RbPd(SO4)2 [#2] was studied in r2SCAN, where its hole effective density of states (Nv) at 300 K equals 6e+20 cm⁻³, its energy separation to the next valence band of the same spin equals 0.24 eV and its separation of the valence-band edges of the two spin channels equals 0.07 eV.

Within r2SCAN+rVV10, Cs2IrCl5F [#107] is found to have a hole effective density of states (Nv) at 300 K of 2e+20 cm⁻³, an energy separation to the next valence band of the same spin of 0.04 eV and a separation of the valence-band edges of the two spin channels of 0.24 eV.

Na4ScNp3S8 (sodium scandium neptunium sulfide) [#166] was studied in r2SCAN, where its hole effective density of states (Nv) at 300 K equals 1.1e+20 cm⁻³, its energy separation to the next valence band of the same spin equals 0.00 eV and its separation of the valence-band edges of the two spin channels equals 2.23 eV.

Within r2SCAN+U, TiV3O8 (titanium vanadium oxide) [#9] is found to have a hole effective density of states (Nv) at 300 K of 2.3e+20 cm⁻³, an energy separation to the next valence band of the same spin of 0.00 eV and a separation of the valence-band edges of the two spin channels of 2.20 eV.